DFT results

Within r²SCAN shifted to the HSE06 gap, defect chalcopyrite Al2HgS4 is found to have a refractive index perpendicular to the c axis at 589 nm of 2.42 and a RI at 589 nm (along c) of 2.35. La3TcO9B [P6_3] was studied in r²SCAN shifted to the HSE06 gap, where its refractive index perpendicular to the c axis at 589 nm equals 2.17 and its RI at 589 nm (along c) equals 2.28. Within r²SCAN shifted to the HSE06 gap, NaGeNbO5 [P2_1/c] is found to have a 589 nm index of refraction with vibration direction approximately normal to (100) of 1.92, a b-axis refractive index at 589 nm of 1.92 and a refractive index at 8° from [001] at a wavelength of 589 nm of 2.01. CoNiNa2F8 [Cmmm] was studied in r²SCAN+U shifted to the HSE06 gap, where its n (E ∥ a, λ = 589 nm) equals 1.67, its b-axis refractive index at 589 nm equals 1.48 and its RI at 589 nm (along c) equals 1.59. Within r²SCAN shifted to the HSE06 gap, In2K4Si8O21 [P2_1/c] is found to have a refractive index at 589 nm for light polarized at 16° to a of 1.56, a b-axis refractive index at 589 nm of 1.57 and a refractive index at 54° from [001] at a wavelength of 589 nm of 1.58. U3O8 [Cmmm] was studied in r²SCAN+U shifted to the HSE06 gap, where its n (E ∥ a, λ = 589 nm) equals 2.19, its b-axis refractive index at 589 nm equals 2.39 and its RI at 589 nm (along c) equals 2.35. Fe3(SO4)2(OH)5·2H2O [P1] was studied in r²SCAN+U+rVV10 shifted to the HSE06 gap, where its real part of the refractive index at 589 nm with the electric field 31° off the b axis equals 1.78, its refractive index at 43° from [001] at a wavelength of 589 nm equals 1.80 and its refractive index at 589 nm for light polarized at 57° to a equals 1.85. MnCrP2O8 [P1] was studied in r²SCAN+U shifted to the HSE06 gap, where its refractive index at 48° from [001] at a wavelength of 589 nm equals 1.89, its refractive index at 58° from [001] at a wavelength of 589 nm equals 1.91 and its real part of the refractive index at 589 nm with the electric field 24° off the b axis equals 1.97. RuAg3I2F6 [C2/m] was studied in r²SCAN shifted to the HSE06 gap, where its refractive index at 589 nm for light polarized at 30° to a equals 1.90, its b-axis refractive index at 589 nm equals 1.92 and its refractive index at 31° from [001] at a wavelength of 589 nm equals 2.18. Within r²SCAN+U shifted to the HSE06 gap, Fe3Sr4O10 [P-1] is found to have a real part of the refractive index at 589 nm with the electric field 29° off the b axis of 1.39, a refractive index at 589 nm for light polarized at 30° to a of 1.61 and a refractive index at 589 nm nearly normal to the ab plane of 2.56. TaNaO3 [Cmcm] was studied in r²SCAN shifted to the HSE06 gap, where its n (E ∥ a, λ = 589 nm) equals 2.14, its b-axis refractive index at 589 nm equals 2.14 and its RI at 589 nm (along c) equals 2.13. EuN2H6Cl2 [C2/m] was studied in r²SCAN+rVV10 shifted to the HSE06 gap, where its refractive index at 589 nm for light polarized at 46° to a equals 1.55, its refractive index at 41° from [001] at a wavelength of 589 nm equals 1.61 and its b-axis refractive index at 589 nm equals 1.65. Within r²SCAN+rVV10 shifted to the HSE06 gap, Cs2In2Bi2O [C2/m] is found to have a refractive index at 589 nm normal to the bc plane of 2.97, a RI at 589 nm (along c) of 3.68 and a b-axis refractive index at 589 nm of 4.75. CsBi [P21/c] was studied in r²SCAN shifted to the HSE06 gap+SOC, where its b-axis refractive index at 589 nm equals 1.77, its refractive index at 48° from [001] at a wavelength of 589 nm equals 2.63 and its refractive index at 589 nm for light polarized at 24° to a equals 2.67. BaNa2S2 [P-3m1] was studied in r²SCAN+rVV10 shifted to the HSE06 gap, where its refractive index perpendicular to the c axis at 589 nm equals 2.05 and its RI at 589 nm (along c) equals 2.04. Within r²SCAN+rVV10 shifted to the HSE06 gap, Bi2Sr6PN [P2_1/c] is found to have a b-axis refractive index at 589 nm of 3.63, a refractive index at 589 nm for light polarized at 14° to a of 3.64 and a refractive index at 21° from [001] at a wavelength of 589 nm of 3.72. Sr2PdPuO6 [R-3] was studied in r²SCAN shifted to the HSE06 gap, where its refractive index perpendicular to the c axis at 589 nm equals 5.55 and its RI at 589 nm (along c) equals 4.00. Within r²SCAN shifted to the HSE06 gap, IrTiBaO6 [P312] is found to have a refractive index perpendicular to the c axis at 589 nm of 2.90 and a RI at 589 nm (along c) of 2.38. Within r²SCAN+rVV10 shifted to the HSE06 gap, C18H6F18N2 [P-1] is found to have a real part of the refractive index at 589 nm with the electric field 49° off the b axis of 1.47, a real part of the refractive index at 589 nm with the electric field 43° off the b axis of 1.70 and a refractive index at 589 nm for light polarized at 44° to a of 1.83. Within r²SCAN+rVV10 shifted to the HSE06 gap, Y2BrCl2 [C2/m] is found to have a refractive index at 589 nm for light polarized at 9° to a of 1.78, a b-axis refractive index at 589 nm of 2.57 and a refractive index at 589 nm nearly normal to the ab plane of 2.78. Within r²SCAN shifted to the HSE06 gap, BaSr4Cu2N4 [P4/ncc] is found to have a refractive index perpendicular to the c axis at 589 nm of 2.57 and a RI at 589 nm (along c) of 3.77. Within r²SCAN shifted to the HSE06 gap, NaPO3NH3 [P6_3] is found to have a refractive index perpendicular to the c axis at 589 nm of 1.58 and a RI at 589 nm (along c) of 1.53. C20H6F8N6O6 [P-1] was studied in r²SCAN+rVV10 shifted to the HSE06 gap, where its real part of the refractive index at 589 nm with the electric field 38° off the b axis equals 1.58, its refractive index at 589 nm for light polarized at 15° to a equals 1.72 and its refractive index at 43° from [001] at a wavelength of 589 nm equals 1.90. RuLa2CaO6 [P2_1/c] was studied in r²SCAN shifted to the HSE06 gap, where its refractive index at 589 nm for light polarized at 16° to a equals 2.77, its b-axis refractive index at 589 nm equals 3.38 and its refractive index at 18° from [001] at a wavelength of 589 nm equals 3.41. Within r²SCAN+U shifted to the HSE06 gap, Mn6O5F7 [P1] is found to have a refractive index at 589 nm for light polarized at 30° to a of 1.96, a refractive index at 19° from [001] at a wavelength of 589 nm of 2.46 and a real part of the refractive index at 589 nm with the electric field 32° off the b axis of 2.70. AcNaO2 [I4_1/amd] was studied in r²SCAN shifted to the HSE06 gap+SOC, where its refractive index perpendicular to the c axis at 589 nm equals 1.86 and its RI at 589 nm (along c) equals 1.91. Within r²SCAN+rVV10 shifted to the HSE06 gap, RbHS3 [P21] is found to have a refractive index at 28° from [001] at a wavelength of 589 nm of 1.92, a b-axis refractive index at 589 nm of 2.12 and a refractive index at 589 nm for light polarized at 12° to a of 2.25. Within r²SCAN+U shifted to the HSE06 gap, Li2Cr3P4O14 [P-1] is found to have a refractive index at 55° from [001] at a wavelength of 589 nm of 1.65, a real part of the refractive index at 589 nm with the electric field 29° off the b axis of 1.68 and a refractive index at 589 nm for light polarized at 42° to a of 1.69. Within r²SCAN shifted to the HSE06 gap, V2BaSiO8 [P-3] is found to have a refractive index perpendicular to the c axis at 589 nm of 2.00 and a RI at 589 nm (along c) of 2.03. C12H28Br12Cu6N4Pb [R-3] was studied in r²SCAN shifted to the HSE06 gap+SOC, where its refractive index perpendicular to the c axis at 589 nm equals 1.95 and its RI at 589 nm (along c) equals 1.98. Within r²SCAN+U shifted to the HSE06 gap, TaNiO4 [P2/c] is found to have a refractive index at 32° from [001] at a wavelength of 589 nm of 2.93, a refractive index at 589 nm for light polarized at 36° to a of 3.85 and a b-axis refractive index at 589 nm of 3.98. C15H13N3O4 [P2_1] was studied in r²SCAN+rVV10 shifted to the HSE06 gap, where its refractive index at 38° from [001] at a wavelength of 589 nm equals 1.69, its b-axis refractive index at 589 nm equals 1.87 and its refractive index at 589 nm for light polarized at 42° to a equals 2.32.